τ1-Fe3Al3Si2 by r2SCAN → volume of the unit cell (16 atoms) 196.8 Å³
β-Mg2Si by MS2 → volume of the unit cell 252.4 Å³, number of formula units Z 4
BaZnBi2 [I4/mmm] by r2SCAN → volume of the unit cell (Z = 4) 518.4 Å³
LiPd7 [Fm-3m, no. 225] by r2SCAN → volume of the unit cell 470.6 Å³, number of formula units Z 4, volume per atom 14.71 Å³
ZrCu7Al5 [Imm2, no. 44] by r2SCAN → volume of the unit cell (Z = 2) 352.3 Å³
Ta3W2Mo [P2/m] by EAM (force field) → volume of the unit cell 100.9 Å³, number of atoms in the cell 6, volume per atom 16.81 Å³
BaZnGeS4 [P21/m, no. 11] by r2SCAN → volume of the unit cell 352.0 Å³, number of atoms in the cell 14, volume per atom 25.14 Å³
ScZrIn [I4mm, no. 107] by HSE06 → volume of the unit cell (6 atoms) 137.8 Å³, volume per atom 22.96 Å³